Simulation summary

Crystal, Space group, Functional, Thermal expansion at 300 K (a) [ppm/K], Thermal expansion at 300 K (b) [ppm/K], Thermal expansion at 300 K (c) [ppm/K]
triclinic ZrHf3O8, P1, r²SCAN, 5.7, 6.8, 8.0
tetragonal Ta5Ge3, I4/mcm, r²SCAN, 5.3, 5.3, 12.2